DFT results

compound; symmetry; theory; result
Ba₃Np₂PuO₉; C2/m; r2SCAN meta-GGA; "unit-cell volume 516.0 Å³; number of atoms in the cell 30"
CaSi₂; Fm3̄m; DFT (PBEsol); "unit cell volume (12 atoms) 275.8 Å³; volume per atom 22.98 Å³"
SnSi₇C₈; R3m; DFT (PBE); unit-cell volume (hexagonal axes, 48 atoms) 536.7 Å³
Ca₂Ag; I4/mcm; DFT (PBEsol); unit cell volume (12 atoms) 356.8 Å³
Ni₃Ga₂Al; P3̄m1; r2SCAN meta-GGA; "cell volume 70.92 Å³; number of atoms in the cell 6"
Cd₄STe₃; Amm2; r2SCAN meta-GGA; "unit cell volume 521.5 Å³; number of formula units Z 2"
InGa2S2; R3m; PET-OMat-S (machine-learned potential); "unit cell volume (hexagonal axes, Z = 3) 331.1 Å³; volume per atom 22.07 Å³"
La₃Ga; P6₃/mmc; r2SCAN meta-GGA; cell volume (Z = 2) 240.3 Å³
HgSnAs2; I-42d; r²SCAN+rVV10; "unit cell volume 451.4 Å³; number of formula units Z 4; volume per atom 28.21 Å³"
Mo; Im-3m; DFT (PBE); unit cell volume (2 atoms) 31.60 Å³
AgAs2F12; P-1; rVV10; "conventional cell volume 201.6 Å³; number of formula units Z 1"
BaCaPt3O8; R3m; DFT-LDA; unit cell volume (hexagonal axes, 39 atoms) 543.8 Å³
Y₂Zn₆In; P3̄m1; r2SCAN meta-GGA; "cell volume 167.6 Å³; number of formula units Z 1"
Pt₃Cu₄; R3m; DFT (PBEsol); unit cell volume (hexagonal axes, 21 atoms) 276.8 Å³
NiClF₃; P1; r²SCAN+U+rVV10; "cell volume 159.6 Å³; number of atoms in the cell 10"
Fe₃OF₅; C2/m; r²SCAN+U; "cell volume V 423.7 Å³; number of atoms in the cell 36"
In3Ga2; C2/c; r2SCAN meta-GGA; cell volume V (20 atoms) 475.6 Å³
Y₃Co₂Ga; P4/mmm; HSE03; "conventional cell volume 129.2 Å³; number of formula units Z 1"
Mg₂SeTe; P4/mmm; vdW-DF2; "unit cell volume (4 atoms) 101.6 Å³; volume per atom 25.41 Å³"
SrAg₂Al₃; P6/mmm; PET-OMAD-S (machine-learned potential); "unit cell volume 118.3 Å³; number of formula units Z 1; volume per atom 19.72 Å³"
V₂SiN₂S₂; P6̄m2; DFT (PBEsol); "cell volume 79.36 Å³; number of formula units Z 1"
SiSn; P6₃mc; GFN1-xTB (tight binding); "volume of the conventional unit cell 109.9 Å³; number of atoms in the cell 4; volume per atom 27.49 Å³"
ZrWN₂; P4/mmm; DFT (PBEsol); "unit cell volume 43.30 Å³; number of formula units Z 1; volume per atom 10.82 Å³"
Cs₅Co₂O₆(O₂); C2/m; r²SCAN+U; unit-cell volume (Z = 2) 690.0 Å³
Mg₃CdO₄; Pmm2; DFT (PBEsol); "unit cell volume 98.23 Å³; number of formula units Z 1; volume per atom 12.28 Å³"
Cs₆Te₂SeS; P3; r²SCAN+SOC; "unit cell volume 478.4 Å³; number of atoms in the cell 10"
NaSb; P4/mmm; optB88-vdW; "unit-cell volume 53.11 Å³; number of formula units Z 1"
Co₃Ni₂Cu; P4mm; BEEF-vdW; unit cell volume (Z = 1) 67.44 Å³
LuSbO3; Pnma; r2SCAN meta-GGA; cell volume (Z = 4) 283.8 Å³
Ti3CuGa3; C2/m; r2SCAN meta-GGA; "unit cell volume (Z = 4) 429.1 Å³; volume per atom 15.33 Å³"
Li2AcAlTeSe2S; P1; DFT (PBEsol); "conventional cell volume 188.6 Å³; number of formula units Z 1"
ZrTiSi2; Cmmm; DFT (PBE); "unit-cell volume 131.1 Å³; number of atoms in the cell 8; volume per atom 16.39 Å³"